| Compound | Functional | Remark | Threshold voltage shift ΔVth [V] | Extra thickness [Å] | Energy per cation relative to the crystalline oxide [eV] |
|---|---|---|---|---|---|
| a-SiO2/largely crystalline HfO2 stack with a dipole layer of 50% Ge/50% Ra oxide | DFT-r2SCAN | a learned potential made the glass | -0.895 | 3.249 | -0.780 |
| amorphous SiO2/predominantly crystalline HfO2 with an oxide layer of 50% tantalum and 50% zirconium at 10.9×10¹⁴ cations/cm² | DFT-r2SCAN | a learned potential made the glass; this method failed its lab check | -0.177 | 4.403 | 0.285 |
| a-SiO2/largely crystalline HfO2 stack with a dipole layer of 50% Gd/50% Sm oxide | DFT-r2SCAN | a learned potential made the glass | -0.564 | 2.716 | -0.130 |